First-principles data

Ziman's formula (on r²SCAN's electron-phonon coupling, with PBEsol's spin-orbit correction) gives Sc3BiTe2 (Cmcm, no. 63) (spin-orbit: if heavy) a (1/ρ)(dρ/dT) of the phonon-limited resistivity at 300 K in r2SCAN with any SOC correction of 0.364 % per K.